DFT results

tetragonal SrHfO$_{3}$ (space group No. 99) was studied in r2SCAN with spin–orbit coupling, where its valence spin splitting equals 0.00 meV, its conduction split off energy equals 0.27 eV, its conduction spin splitting equals 0.00 meV and its conduction spin splitting coefficient α equals 0.10 eV Å.

rhombohedral Fr$_{2}$NaAl$_{3}$F$_{12}$ (space group No. 166) was studied in r2SCAN with spin–orbit coupling, where its valence spin splitting equals 0.00 meV, its valence spin splitting coefficient α equals 0.00 eV Å, its conduction spin splitting equals 0.00 meV and its conduction spin splitting coefficient α equals 0.00 eV Å.

monoclinic Ag$_{4}$SBr$_{2}$ (space group No. 11) was studied in r2SCAN with spin–orbit coupling, where its valence spin splitting equals 0.00 meV, its valence spin splitting coefficient α equals 0.00 eV Å, its conduction spin splitting equals 0.00 meV and its conduction spin splitting coefficient α equals 0.00 eV Å.

Within r2SCAN with spin–orbit coupling, monoclinic Y$_{2}$Se$_{2}$S (space group No. 12) is found to have a valence spin splitting of 0.00 meV, a valence spin splitting coefficient α of 0.00 eV Å, a conduction spin splitting of 0.00 meV and a conduction spin splitting coefficient α of 0.00 eV Å.